Computed values

We ran GGA-PBEsol on MoN2Nb3 [P3m1] and found that its unit-cell volume is 78.60 Å³ and its number of atoms in the cell is 6.

We ran r²SCAN on As3InS6 [Cmc2_1] and found that its unit cell volume (40 atoms) is 1031 Å³ and its volume per atom is 25.78 Å³.

When NaCu2Se2 [I4/mmm] is calculated with r²SCAN+rVV10, the unit-cell volume (10 atoms) is 190.6 Å³ and the volume per atom is 19.06 Å³.

When Ge2In2S7 [Fd-3m] is calculated with MACE-MPA-0 (machine-learned potential), the volume of the unit cell is 1819 Å³ and the number of formula units Z is 8.

When Li2CuAu3Sn2 [P3m1] is calculated with r²SCAN, the volume of the unit cell (8 atoms) is 144.0 Å³ and the volume per atom is 18.00 Å³.

We ran GGA-PBEsol on BrILi2 [I-42d] and found that its unit cell volume is 446.9 Å³ and its number of formula units Z is 4.

We ran r²SCAN+D3(BJ)-ATM on CuLiNa2Se2 [P-6m2] and found that its unit cell volume is 116.1 Å³ and its number of atoms in the cell is 6.

When Cd2BiSbO6 [R-3] is calculated with MACE-MPA-0 (machine-learned potential), the conventional cell volume (hexagonal axes, Z = 3) is 424.7 Å³.